Calculated properties

yttrium copper silicide (Y2Cu3Si) (R-3m, #166) / GGA-PBEsol / ρλ figure of merit for basal-plane transport: 16.03 10⁻¹⁶ Ω m² / out-of-plane (c-axis) ρλ product: 12.70 10⁻¹⁶ Ω m² / isotropic Poisson ratio (VRH): 0.282 / longitudinal acoustic velocity (polycrystalline average): 5.111 km/s / polycrystalline shear wave velocity: 2.815 km/s / Θ_D (elastic): 368.5 K
intermetallic NbCu2 (P6/mmm, #191), on the lattice of NbAu2 / r²SCAN / ρλ figure of merit for basal-plane transport: 43.36 10⁻¹⁶ Ω m² / out-of-plane (c-axis) ρλ product: 10.71 10⁻¹⁶ Ω m²
strontium lanthanum aluminum oxide (SrLa2AlO) (P4/mmm, #123) / GGA-PBEsol / ρλ figure of merit for basal-plane transport: 20.55 10⁻¹⁶ Ω m² / out-of-plane (c-axis) ρλ product: 26.51 10⁻¹⁶ Ω m² / isotropic Poisson ratio (VRH): 0.239 / longitudinal acoustic velocity (polycrystalline average): 4.609 km/s / polycrystalline shear wave velocity: 2.700 km/s / Θ_D (elastic): 304.6 K
intermetallic TiNi2Cu (I-4m2, #119) / GGA-PBEsol / ρλ figure of merit for basal-plane transport: 12.06 10⁻¹⁶ Ω m² / isotropic Poisson ratio (VRH): 0.310 / longitudinal acoustic velocity (polycrystalline average): 6.175 km/s / polycrystalline shear wave velocity: 3.240 km/s / Θ_D (elastic): 476.5 K
LaAuSi (I-4m2) / GGA-PBEsol / ρλ figure of merit for basal-plane transport: 17.14 10⁻¹⁶ Ω m² / isotropic Poisson ratio (VRH): 0.350 / longitudinal acoustic velocity (polycrystalline average): 4.015 km/s / polycrystalline shear wave velocity: 1.928 km/s / Θ_D (elastic): 227.9 K